Computed values

Formula & Space group & Functional & Remark & Result \\
\hline
ZrMo$_2$S$_8$ & C2/m & GFN1-xTB (tight binding) & doubtful: it relaxed to a cell whose proportions differ from the given one's by over 8% & volume of the conventional unit cell (22 atoms) 535.6 Å³ \\
WCrAl$_{10}$ & P312 & SevenNet-l3i5 (machine-learned potential) & - & volume of the conventional unit cell (12 atoms) 182.4 Å³ \\
Li$_4$SrAs$_2$ & R$\bar{3}$m & LDA & - & cell volume (hexagonal axes, Z = 3) 380.8 Å³ \\
YScV$_2$O$_8$ & I$\bar{4}$m2 & r2SCAN & - & cell volume (Z = 2) 300.5 Å³ \\
Ni3AuGe4 & Pm & r2SCAN & - & unit-cell volume (Z = 1) 119.1 Å³ \\
NbMoAs & Pnma & PBE & - & volume of the unit cell 195.2 Å³; number of atoms in the cell 12 \\
Cs$_2$KAuF$_6$ & P4/m & r2SCAN & - & conventional cell volume 204.3 Å³; number of atoms in the cell 10; volume per atom 20.43 Å³ \\
CaAgSb & F-43m & r²SCAN+rVV10 & - & unit cell volume 308.4 Å³; number of atoms in the cell 12 \\
K$_2$SCl$_4$IBr & I4 & PET-OMAD-S (machine-learned potential) & - & volume of the conventional unit cell 504.6 Å³; number of atoms in the cell 18 \\
KNa$_2$Bi & Pnma & r²SCAN+rVV10 & - & cell volume (16 atoms) 561.4 Å³ \\
MgCdSi2S6 & R3 & mBEEF & - & unit cell volume (hexagonal axes) 551.4 Å³; number of formula units Z 3 \\
NaIn$_3$ & Pm$\bar{3}$m & PET-OMAD-S (machine-learned potential) & - & cell volume V 98.49 Å³; number of formula units Z 1 \\